Computed values

Ti₂Co (space group Cmcm) by r2SCAN meta-GGA → bare Drude plasma energy 3.26 eV, minimum unscreened plasma energy over polarizations 2.39 eV, lowest plasmon energy 16.36 eV, solar energy absorption of an opaque layer 43 %, luminous transmittance of a 10 nm thick film 19 %, hyperbolic spectral bandwidth Δ(ħω) 0.00 eV
Fe₆Pt₂PdNi (space group P4mm) by PBEsol+DMFT → largest lasting magnetic moment of any d shell in the paramagnetic regime 2.626 Bohr magnetons, instantaneous d-shell moment (maximum over sites) 2.831 Bohr magnetons
Ca₂IClF₂ (space group P4mm) by HSE06 hybrid DFT → theoretical E_g (direct) 5.37 eV, theoretical fundamental gap including spin–orbit effects 5.02 eV, theoretical SOC-corrected minimum direct gap 5.02 eV
CaPd2Si (space group Pnma) by r2SCAN meta-GGA → shear modulus G 41.5 GPa, elastic modulus 111 GPa
cubic spinel zinc thioaluminate, mobile electrons by r2SCAN with spin–orbit coupling → maximum power factor divided by relaxation time at 300 K 8.6 ×10¹⁰ W/(m K² s), maximum power factor divided by relaxation time at 600 K 28 ×10¹⁰ W/(m K² s), maximum power factor divided by relaxation time at 900 K 54 ×10¹⁰ W/(m K² s)
AgBr₅ (space group P2₁/m) by r2SCAN+rVV10 → enthalpy of formation -0.03 eV per atom
ZnMo2O4 (space group C2/c) by r2SCAN+U → magnetic moment 0.00 μB per atom
YMoN₃ (space group Ama2), T/K = 600 by r2SCAN meta-GGA → cubic anharmonicity of the forces at classical thermal amplitudes as a percentage of the harmonic term 18, percent of heat-carrying phonon scattering due to four-phonon processes 9, coherence contribution to lattice thermal conductivity in percent 15